Computed values

C5H3Ag2N2O5V (space group P-1, No. 2); r²SCAN+rVV10; splitting of the top two valence bands 0.02 eV
U3Pd3Sb4 (space group I-43d); DFT-r2SCAN; magnitude of the U spin magnetic moment with spin-orbit coupling 2.03 μB
SnO(SO4) (space group P4122); DFT-HSE06; calculated direct gap Eg^dir 4.02 eV; calculated energy gap including spin-orbit interaction 4.03 eV; crystallographic density Dx 4.27 g/cm3; energy relative to competing phases 53 meV/atom
Zr2InN (10-10) [P63/mmc]/Ca3SnO (110) [Pm-3m]; r²SCAN+rVV10 (remark: this method failed a lab check: work of separation); interface separation energy 0.825 J/m^2